crystal, symmetry, system, theory, remark, result
orthorhombic Rb2P3 (111) grown on tetragonal zinc fluoride (110), -, -, r2SCAN+rVV10 with HSE06 band edges, -, valence band offset Ev(Rb2P3) − Ev(ZnF2) 5.58 eV; conduction band offset Ec(Rb2P3) − Ec(ZnF2) 0.78 eV
ZnHf6Se2, No. 189, -, DFT (r2SCAN), -, atomic volume 19 A^3/atom
Sn3Mg, No. 221, -, DFT (r2SCAN), -, Sn 5s electron count per atom (filled states) 1.7; occupied Sn 5s band center relative to the Fermi level -6.70 eV; Sn 5p electron count per atom (filled states) 2.6; occupied Sn 5p band center relative to the Fermi level -3.32 eV
Zn2Pt9W, No. 123, -, DFT (r2SCAN), -, atomic volume 15 A^3/atom
Cu3YRb2F12, No. 5, -, r2SCAN shifted to the HSE06 gap, -, static index of refraction (electronic only) 1.91; ion-clamped dielectric constant 3.65; refractive index at a wavelength of 589 nm 2.75; birefringence Δn at long wavelengths 0.768; optical birefringence at 589 nm 2.187; direct optical absorption onset E_onset at 1 μm⁻¹ 1.73 eV
Zn2HgMgSe4, No. 121, -, DFT (r2SCAN), -, atomic volume 25 A^3/atom
Sn2Ga3AuCa3, No. 189, -, DFT (r2SCAN), -, Ca-3d N(EF) per eV per Ca atom 0.14; Au-5d N(EF) per eV per Au atom 0.065; Ga-4s N(EF) per eV per Ga atom 0.073; Ga-4p N(EF) per eV per Ga atom 0.16; Sn-5s N(EF) per eV per Sn atom 0.027; Sn-5p N(EF) per eV per Sn atom 0.19
RuAlO4, No. 14, -, DFT (r2SCAN), -, stiffness coefficient c44 168 GPa; stiffness coefficient c55 130 GPa; stiffness coefficient c66 184 GPa; stiffness coefficient c15 55.9 GPa; stiffness coefficient c25 -33.7 GPa; stiffness coefficient c35 36.4 GPa
ZrRhNaO4, No. 74, hydrogen at an interstitial site, hybrid DFT (HSE06), -, (+1/0) thermodynamic transition level above the valence band edge 1.89 eV; (+1/0) thermodynamic transition level below the conduction band edge 1.19 eV; (0/-1) thermodynamic transition level above the valence band edge 2.22 eV; (0/-1) thermodynamic transition level below the conduction band edge 0.86 eV
AlIn2Ti5, No. 139, -, DFT (r2SCAN), -, bulk resistivity times mean free path along the axis where the product is largest 46.5 ×10⁻¹⁶ Ω m²
Zr3Te2, No. 139, -, r2SCAN+rVV10, -, wavelength of the reflectance dip 660 nm; reflectance R(λ_dip) 35 %
Ge4SeS3, No. 2, "sulfur self-interstitial, Δμ at the growth limit of lowest defect ΔHf", r2SCAN+rVV10 with HSE06 band edges, further charges may be stable, formation energy in the +2 charge state with the Fermi level at the valence band maximum 1.53 eV; formation energy in the +1 charge state with the Fermi level at the valence band maximum 1.61 eV; formation energy in the 0 charge state with the Fermi level at the valence band maximum 1.82 eV; formation energy in the -2 charge state with the Fermi level at the valence band maximum 3.79 eV